compound	symmetry	functional	result
TaNbC2	P-6m2	PET-OMat-S (machine-learned potential)	volume of the conventional unit cell (4 atoms) 46.73 Å³
orthorhombic Si	Cmcm	MS-PBEl	volume of the conventional unit cell 59.46 Å³; number of atoms in the cell 4; volume per atom 14.86 Å³
NaAuBaTeSe	P2	MACE-MPA-0 (machine-learned potential)	volume of the conventional unit cell 340.0 Å³; number of atoms in the cell 10; volume per atom 34.00 Å³
YbAg2P2	P-3m1	PBEsol	volume of the conventional unit cell (Z = 1) 93.45 Å³
monoclinic In2GaAs3	Cm	MACE-MPA-0 (machine-learned potential)	volume of the conventional unit cell (Z = 4) 666.0 Å³
monoclinic AgBSe2	P2_1	r2SCAN	volume of the conventional unit cell (8 atoms) 181.1 Å³
rhombohedral In6GaN7	R3	GFN1-xTB (tight binding)	volume of the conventional unit cell (hexagonal axes, 42 atoms) 698.2 Å³
tetragonal La3AuN3	P4/mmm	vdW-DF2	volume of the conventional unit cell (7 atoms) 139.2 Å³; volume per atom 19.89 Å³
orthorhombic Ga2RuOS2	Pbcm	r2SCAN+rVV10	volume of the conventional unit cell (24 atoms) 365.8 Å³
rhombohedral MgGa2Te4	R-3m	r2SCAN+rVV10	volume of the conventional unit cell (hexagonal axes, 21 atoms) 640.7 Å³
hexagonal BaCaAsH	P-6m2	PBE	volume of the conventional unit cell (Z = 1) 101.8 Å³
rhombohedral PtSTe	R3m	optB88-vdW	volume of the conventional unit cell (hexagonal axes, Z = 3) 203.5 Å³
cubic K6SrI8	Fm-3m	r2SCAN	volume of the conventional unit cell 2840 Å³; number of atoms in the cell 60; volume per atom 47.33 Å³
RhSe	R3m	r2SCAN	volume of the conventional unit cell (hexagonal axes, 18 atoms) 322.4 Å³; volume per atom 17.91 Å³
tetragonal LaTaO4	I4_1/amd	MACE-MPA-0 (machine-learned potential)	volume of the conventional unit cell 403.5 Å³; number of atoms in the cell 24; volume per atom 16.81 Å³
orthorhombic SrLuCuS3	Cmcm	PBE	volume of the conventional unit cell 512.2 Å³; number of formula units Z 4
HgAl4As4Se	R3m	r2SCAN	volume of the conventional unit cell (hexagonal axes) 717.9 Å³; number of atoms in the cell 30; volume per atom 23.93 Å³
tetragonal CsRbGeCl4	I4mm	LDA	volume of the conventional unit cell (14 atoms) 421.1 Å³; volume per atom 30.08 Å³
orthorhombic Y2Ru2Ga	Immm	PBEsol	volume of the conventional unit cell 194.6 Å³; number of formula units Z 2
hexagonal Ti2W2AlC3	P-6m2	r2SCAN	volume of the conventional unit cell (Z = 1) 93.60 Å³
cubic Be4OsGe	F-43m	PBEsol	volume of the conventional unit cell (24 atoms) 229.0 Å³; volume per atom 9.542 Å³
monoclinic KSrBP2O8	Cc	r2SCAN	volume of the conventional unit cell (Z = 4) 710.8 Å³; volume per atom 13.67 Å³
hexagonal GaSH	P-6m2	WC	volume of the conventional unit cell (Z = 1) 35.69 Å³
monoclinic Hf3Fe2Pd2As4	Pm	r2SCAN	volume of the conventional unit cell (11 atoms) 189.9 Å³; volume per atom 17.26 Å³